DFT results

With r2SCAN meta-GGA, we obtain for tetragonal MoPt3Zn2 [P4/mmm, no. 123] an elastic constant (C11) of 415 GPa, an elastic constant (C12) of 84.0 GPa, an elastic constant (C13) of 175 GPa, an elastic constant (C33) of 288 GPa, an elastic constant (C44) of 95.1 GPa and an elastic constant (C66) of 72.0 GPa.